Computed values

[PBEsol0+SOC] K2CuIrH6 (P-3m1, no. 164): volume = 13.6 Å³ per atom
[DFT (r2SCAN)] Ca6Mg2N (Fm-3m): interband ε2 (0.5 eV) = 31, interband ε2 (0.75 eV) = 9.7, interband ε2 (1 eV) = 8.9, interband ε2 (1.25 eV) = 19, interband ε2 (1.5 eV) = 18, interband ε2 (2 eV) = 7.0
[DFT (r2SCAN)] YSc2Al9 (P4/mmm, no. 123): bulk modulus = 90 GPa
[r²SCAN+rVV10] Ba(OH)Cl·4H2O (P-1, no. 2): mean Bader basin volume (Ba) = 23.6 Å³, mean Bader basin volume (O) = 17.4 Å³, mean Bader basin volume (H) = 2.2 Å³, mean Bader basin volume (Cl) = 34.5 Å³